* monoclinic P1 Si1 Zn1 (space group C2/m, No. 12): r2SCAN with spin–orbit coupling (remark: The undoped crystal's own electrons and holes change the coefficient by 10 μV/K or more up to 10¹⁹ per cm³ at 300 K, up to 10²⁰ at 600 K and up to 10²⁰ at 900 K, and the second set's often at heavier doping and lower temperature too. Those values, of which some even have their sign reversed, hang on the overlap, and on giving electrons and holes the same relaxation time. r2SCAN can close a real gap. HSE06 gives these bands a gap of 0.37 eV) undoped Seebeck coefficient along the best-conducting direction at 600 K -12 μV/K, undoped Seebeck coefficient along the best-conducting direction at 900 K -31 μV/K, undoped Seebeck coefficient along the second-best conducting direction at 300 K -40 μV/K, undoped Seebeck coefficient along the second-best conducting direction at 600 K -31 μV/K, undoped Seebeck coefficient along the second-best conducting direction at 900 K -26 μV/K
* monoclinic Cu3 Rb1 S2 (space group C2/m, No. 12): r2SCAN with spin–orbit coupling (remark: The undoped crystal's own electrons and holes change the coefficient by 10 μV/K or more up to 10¹⁹ per cm³ at 900 K, and the second set's often at heavier doping and lower temperature too. Those values hang on the gap, and on giving electrons and holes the same relaxation time. r2SCAN usually makes a gap too narrow. HSE06 gives these bands a gap of 1.54 eV) undoped Seebeck coefficient along the best-conducting direction at 600 K 111 μV/K, undoped Seebeck coefficient along the best-conducting direction at 900 K 87 μV/K, undoped Seebeck coefficient along the second-best conducting direction at 600 K -695 μV/K, undoped Seebeck coefficient along the second-best conducting direction at 900 K -502 μV/K, zero-doping Seebeck coefficient at 600 K in the third most conductive principal direction -629 μV/K, zero-doping Seebeck coefficient at 900 K in the third most conductive principal direction -397 μV/K
* SnGe3Te4 (space group Pmn21): r2SCAN with spin–orbit coupling (remark: The undoped crystal's own electrons and holes change the coefficient by 10 μV/K or more up to 10¹⁸ per cm³ at 600 K and up to 10¹⁹ at 900 K, and the second set's often at heavier doping and lower temperature too. Those values hang on the gap, and on giving electrons and holes the same relaxation time. r2SCAN usually makes a gap too narrow. HSE06 gives these bands a gap of 0.64 eV) intrinsic S at 300 K 330 μV/K, intrinsic S at 600 K 201 μV/K, intrinsic S at 900 K 127 μV/K
* ilmenite-type silver antimonate: r2SCAN with spin–orbit coupling (remark: The undoped crystal's own electrons and holes change the coefficient by 10 μV/K or more up to 10¹⁹ per cm³ at 600 K and up to 10²⁰ at 900 K, and the second set's often at heavier doping and lower temperature too. Those values, of which some even have their sign reversed, hang on the gap, and on giving electrons and holes the same relaxation time. r2SCAN usually makes a gap too narrow. HSE06 gives these bands a gap of 1.79 eV) intrinsic S at 600 K -400 μV/K, intrinsic S at 900 K -275 μV/K
* monoclinic Ag1 Ga1 S3 Zn1 (space group Cm, No. 8): r2SCAN with spin–orbit coupling undoped Seebeck coefficient along the best-conducting direction at 900 K -239 μV/K, undoped Seebeck coefficient along the second-best conducting direction at 900 K -669 μV/K, zero-doping Seebeck coefficient at 900 K in the third most conductive principal direction -707 μV/K
* rhombohedral Na1 Se2 Sm1 (space group R-3m, No. 166): r2SCAN with spin–orbit coupling intrinsic S at 900 K -488 μV/K
* monoclinic Ni1 P2 Se6 (space group C2, No. 5): HSE06 with spin–orbit coupling intrinsic S at 300 K 429 μV/K, intrinsic S at 600 K 152 μV/K, intrinsic S at 900 K 46 μV/K
* tetragonal O7 Sn1 Sr1 Ta2 (space group I-4m2, No. 119): HSE06 with spin–orbit coupling intrinsic S at 900 K -353 μV/K
* half-Heusler ScNiSb (space group F-43m, No. 216): r2SCAN with spin–orbit coupling (remark: The undoped crystal's own electrons and holes change the coefficient by 10 μV/K or more up to 10¹⁹ per cm³ at 600 K and up to 10²⁰ at 900 K, and the second set's often at heavier doping and lower temperature too. Those values hang on the gap, and on giving electrons and holes the same relaxation time. HSE06 gives these bands a gap of 0.35 eV) intrinsic S at 300 K 112 μV/K, intrinsic S at 600 K 50 μV/K, intrinsic S at 900 K 29 μV/K
* cubic Ag1 Ba2 Bi1 (space group Fm-3m, No. 225): r2SCAN with spin–orbit coupling (remark: The undoped crystal's own electrons and holes change the coefficient by 10 μV/K or more up to 10¹⁸ per cm³ at 300 K, up to 10¹⁹ at 600 K and up to 10²⁰ at 900 K, and the second set's often at heavier doping and lower temperature too. Those values, of which some even have their sign reversed, hang on the gap, and on giving electrons and holes the same relaxation time. r2SCAN usually makes a gap too narrow. HSE06 gives these bands a gap of 0.23 eV) intrinsic S at 300 K -47 μV/K, intrinsic S at 600 K -33 μV/K, intrinsic S at 900 K -13 μV/K
* orthorhombic H2 Li1 N1 Sr2 (space group Pnma, No. 62): r2SCAN with spin–orbit coupling (remark: The holes are so heavy that they may hop rather than move in bands, which the calculation assumes) intrinsic Seebeck coefficient along the a axis at 900 K -971 μV/K, undoped thermopower at 900 K with ∇T along b -367 μV/K
* tetragonal Ag2 As1 Au1 S4 (space group I-4, No. 82): HSE06 with spin–orbit coupling intrinsic S at 600 K -505 μV/K, intrinsic S at 900 K -332 μV/K
* rhombohedral Ba2 F1 N1 (space group R-3m, No. 166): r2SCAN with spin–orbit coupling (remark: The undoped crystal's own electrons and holes change the coefficient by 10 μV/K or more up to 10¹⁹ per cm³ at 900 K, and the second set's often at heavier doping and lower temperature too. Those values, of which some even have their sign reversed, hang on the gap, and on giving electrons and holes the same relaxation time. r2SCAN usually makes a gap too narrow. HSE06 gives these bands a gap of 1.89 eV) intrinsic S at 900 K -615 μV/K
* tetragonal Cu1 In3 P2 S2 (space group P-4m2, No. 115): r2SCAN with spin–orbit coupling (remark: The undoped crystal's own electrons and holes change the coefficient by 10 μV/K or more up to 10¹⁸ per cm³ at 300 K, up to 10¹⁹ at 600 K and up to 10²⁰ at 900 K, and the second set's often at heavier doping and lower temperature too. Those values, of which some even have their sign reversed, hang on the gap, and on giving electrons and holes the same relaxation time. r2SCAN usually makes a gap too narrow. HSE06 gives these bands a gap of 1.02 eV) intrinsic Seebeck coefficient along the a axis at 300 K -375 μV/K, intrinsic Seebeck coefficient along the a axis at 600 K -184 μV/K, intrinsic Seebeck coefficient along the a axis at 900 K -132 μV/K, c-axis Seebeck coefficient α_c (undoped, T = 600 K) -217 μV/K, c-axis Seebeck coefficient α_c (undoped, T = 900 K) -169 μV/K
* monoclinic As2 La1 P1 (space group Pm, No. 6): r2SCAN with spin–orbit coupling (remark: The undoped crystal's own electrons and holes change the coefficient by 10 μV/K or more up to 10¹⁹ per cm³ at 300 K, up to 10²⁰ at 600 K and up to 10²¹ at 900 K, and the second set's often at heavier doping and lower temperature too. Those values, of which some even have their sign reversed, hang on the overlap, and on giving electrons and holes the same relaxation time. r2SCAN can close a real gap. HSE06 gives these bands no gap) undoped Seebeck coefficient along the best-conducting direction at 300 K 4 μV/K, undoped Seebeck coefficient along the best-conducting direction at 600 K -26 μV/K, undoped Seebeck coefficient along the best-conducting direction at 900 K -45 μV/K, undoped Seebeck coefficient along the second-best conducting direction at 300 K -72 μV/K, undoped Seebeck coefficient along the second-best conducting direction at 600 K -66 μV/K, undoped Seebeck coefficient along the second-best conducting direction at 900 K -47 μV/K
* pyrite-type silicon diarsenide (space group Pa-3, No. 205): r2SCAN with spin–orbit coupling (remark: The undoped crystal's own electrons and holes change the coefficient by 10 μV/K or more up to 10²¹ per cm³ at 300 K, up to 10²¹ at 600 K and up to 10²¹ at 900 K, and the second set's often at heavier doping and lower temperature too. Those values hang on the overlap, and on giving electrons and holes the same relaxation time. r2SCAN can close a real gap. HSE06 gives these bands no gap) intrinsic S at 300 K 6 μV/K, intrinsic S at 600 K 10 μV/K, intrinsic S at 900 K 11 μV/K